Computed values

crystal & space group & theory & result \\
\hline
zinc-blende magnesium telluride & - & PBEsol & volume of the unit cell (8 atoms) 266.5 Å³ \\
CsBe2BO3F2 & R32, No. 155 & PBEsol & volume of the unit cell (hexagonal axes, 27 atoms) 365.8 Å³ \\
La2MgZnN & P4/mmm & rMS-RPBEl & volume of the unit cell (5 atoms) 114.3 Å³ \\
CeCoNiAs2 & P4/nmm, No. 129 & SOGGA & volume of the unit cell 154.0 Å³; number of atoms in the cell 10 \\
LaCo2Ga2 & P4/nmm, No. 129 & r2SCAN & volume of the unit cell 179.0 Å³; number of atoms in the cell 10; volume per atom 17.90 Å³ \\
TaAlN2 & P-3m1, No. 164 & PBE & volume of the unit cell 39.20 Å³; number of atoms in the cell 4 \\
Pt2SnPb & P-6m2, No. 187 & LDA & volume of the unit cell 82.12 Å³; number of atoms in the cell 4; volume per atom 20.53 Å³ \\
C10H14AuF3N5O2P & P-1, No. 2 & r²SCAN+rVV10 & volume of the unit cell (72 atoms) 738.7 Å³ \\